First-principles data

Boltzmann equation in PET-MAD, on a structure that the potential relaxed and DFT didn't gives RbKHfTaON3 [Pbca] (temperature: 300) a mean lattice thermal conductivity κ_L at 300 K (BTE, machine learning potential) of 1.01 W m-1 K-1, a MLIP-BTE lattice thermal conductivity κ_L in the best-conducting direction at 300 K of 1.10 W m-1 K-1, a Boltzmann-transport lattice thermal conductivity κ_l along the poorest-conducting direction at 300 K from a machine-learned force field of 0.94 W m-1 K-1, a max-to-min anisotropy ratio of the phonon thermal conductivity at 300 K from BTE calculations with a machine-learned force field of 1.17, a MLIP-BTE average κ_lat at 300 K with no isotope scattering of 1.01 W m-1 K-1 and a mean relative phonon linewidth at 300 K (BTE, machine-learning potential) of 5.60 %.
Boltzmann equation in PET-MAD, on a structure that the potential relaxed and DFT didn't predicts that Sr3Pb3Cu3Sn3SbS16 [R3c] (temperature: 300) has a mean lattice thermal conductivity κ_L at 300 K (BTE, machine learning potential) of 0.48 W m-1 K-1, a MLIP-BTE lattice thermal conductivity κ_L in the best-conducting direction at 300 K of 0.49 W m-1 K-1, a Boltzmann-transport lattice thermal conductivity κ_l along the poorest-conducting direction at 300 K from a machine-learned force field of 0.48 W m-1 K-1, a max-to-min anisotropy ratio of the phonon thermal conductivity at 300 K from BTE calculations with a machine-learned force field of 1.02, a MLIP-BTE average κ_lat at 300 K with no isotope scattering of 0.48 W m-1 K-1 and a mean relative phonon linewidth at 300 K (BTE, machine-learning potential) of 6.24 %.